Calculated properties

crystal, symmetry, case, functional, remark, result
RhSn, P63/mmc, -, HSE06, -, lowest optical-branch frequency at the BZ center (negative for an imaginary mode) 147.0 cm⁻¹
TlNaSeTe, I212121, -, SevenNet-0 (machine-learned potential), doubtful: it relaxed to a cell whose proportions differ from the given one's by over 8%, lowest optical-branch frequency at the BZ center (negative for an imaginary mode) 35.55 cm⁻¹
AgNi2V, P4/mmm, -, r2SCAN, -, lowest optical-branch frequency at the BZ center (negative for an imaginary mode) 106.1 cm⁻¹
MgCaSe2, Cmcm, -, PBEsol, -, lowest optical-branch frequency at the BZ center (negative for an imaginary mode) 58.89 cm⁻¹; direction-averaged optical dielectric constant 5.749; n∞ (orientational average) 2.398
Pb2SiS4, P21/m, -, PBEsol, -, lowest optical-branch frequency at the BZ center (negative for an imaginary mode) -61.34 cm⁻¹; direction-averaged optical dielectric constant 9.142; n∞ (orientational average) 3.024
SnCl3, C2/m, at 8 GPa, HSE06+D3, "doubtful: the cells may differ in a second way, such as a distortion that only some of them made, so their differences needn't come from the stated change", lowest optical-branch frequency at the BZ center (negative for an imaginary mode) 23.27 cm⁻¹
La2AsS, P4/mmm, -, LDA, -, lowest optical-branch frequency at the BZ center (negative for an imaginary mode) 85.03 cm⁻¹
PdLaAs, I41md, -, SevenNet-0 (machine-learned potential), -, lowest optical-branch frequency at the BZ center (negative for an imaginary mode) 34.93 cm⁻¹